Computed values

[r2SCAN meta-GGA] weberite-type Y3TaO7 (C2221) (remark: without LO-TO splitting): highest zone-center phonon frequency = 893 cm-1
[PET-OMAD-S (machine-learned potential)] Mo2 Nb1 V1 (P4/mmm) (remark: without LO-TO splitting): highest zone-center phonon frequency = 279 cm-1
[r2SCAN meta-GGA] Ga1 Ir1 Li1 Nb1 (F-43m) (remark: without LO-TO splitting): highest zone-center phonon frequency = 433 cm-1
[PBEsol+D3(BJ)] Ba2SbBr (R-3m) (remark: without LO-TO splitting): highest zone-center phonon frequency = 116 cm-1
[r2SCAN meta-GGA] ordered HfSn0.5Ge0.5O4 (Cmmm) (remark: without LO-TO splitting): highest zone-center phonon frequency = 806 cm-1
[SevenNet-0 (machine-learned potential)] Au1 Cl2 Li1 (R-3m) (remark: without LO-TO splitting): highest zone-center phonon frequency = 284 cm-1
[r2SCAN meta-GGA] Cs2Al2As2O7 (Imm2) (remark: without LO-TO splitting): highest zone-center phonon frequency = 940 cm-1
[r²SCAN+U] Bi1 La2 Ni1 O6 (P21/c) (remark: without LO-TO splitting): highest zone-center phonon frequency = 526 cm-1
[r²SCAN+U] F6 Si1 V1 (R-3) (remark: without LO-TO splitting): highest zone-center phonon frequency = 710 cm-1
[r²SCAN+rVV10] Ba1 Pd1 Se4 Y2 (Cmcm) (remark: has imaginary modes; without LO-TO splitting): highest zone-center phonon frequency = 225 cm-1
[DFT (PBEsol)] Al6 As2 P1 Sb3 (P3m1), -1.5% isotropic strain within the (0001) plane (remark: without LO-TO splitting): highest zone-center phonon frequency = 420 cm-1
[r2SCAN meta-GGA] Al1 Mn1 Mo1 (P4/nmm) (remark: without LO-TO splitting): highest zone-center phonon frequency = 358 cm-1